{"formula": "O6PrSbSr2", "sg": "P21/c", "xc": "r²SCAN", "mean Bader basin volume (Sr) [Å³]": 17.0, "mean Bader basin volume (Pr) [Å³]": 16.8, "mean Bader basin volume (Sb) [Å³]": 9.0, "mean Bader basin volume (O) [Å³]": 15.0}
{"formula": "Pd5Pt6Rh", "sg": "Immm", "xc": "r²SCAN", "volume [Å³ per atom]": 15.0}